Computed values

r2SCAN shifted to the HSE06 gap run on NpPbBO₆ (C2, no. 5) finished: computed onset above band gap = 0.20 eV, onset of direct absorption at 10 per μm = 2.83 eV, direct absorption at 589 nm = 0.42 per μm, efficiency of an ideal solar cell 0.5 μm thick by direct absorption = 17.3 %